At the PET-MAD-S 1.6 (machine-learned potential) level, Cs2F6LiW [Fm-3m] shows a conventional cell volume (40 atoms) of 637.8 Å³ and a volume per atom of 15.94 Å³. At the r²SCAN level, Y3CmS6 [P2_1/m] shows a cell volume of 471.4 Å³ and a number of atoms in the cell of 20. According to GGA-PBEsol, Cd2GeSe4 [I-42m] has a unit cell volume of 385.0 Å³ and a number of atoms in the cell of 14. At the GGA-PBEsol level, CuTa3W2 [P4/mmm] shows a unit cell volume of 95.76 Å³ and a number of atoms in the cell of 6. At the GGA-PBEsol level, Cu6Pb [R-3m] shows a cell volume (hexagonal axes, Z = 3) of 286.2 Å³. At the BLYP level, rock-salt BHf [Fm-3m] shows a volume of the unit cell of 117.2 Å³ and a number of formula units Z of 4. According to GGA-PBEsol, Al2Co3Ti [P4/mmm] has a unit cell volume of 70.48 Å³ and a number of atoms in the cell of 6. According to HSE06, La2Se4Sr [I-42d] has a volume of the conventional unit cell of 762.2 Å³ and a number of atoms in the cell of 28. At the MACE-MPA-0+D3(BJ) (machine-learned potential) level, CdI6InRb [P312] (remark: doubtful: it relaxed to a cell whose proportions differ from the given one's by over 8%) shows a volume of the unit cell (9 atoms) of 384.4 Å³. At the PBE+D3 level, body-centered tetragonal In shows a unit cell volume (2 atoms) of 52.62 Å³. At the MACE-MPA-0 (machine-learned potential) level, HfO4Ti [P2/c] shows a unit cell volume of 155.9 Å³ and a number of atoms in the cell of 12. According to r2SCAN+rVV10, As2Ga4GeSe [I-42m] has a volume of the unit cell (Z = 2) of 367.8 Å³ and a volume per atom of 22.99 Å³.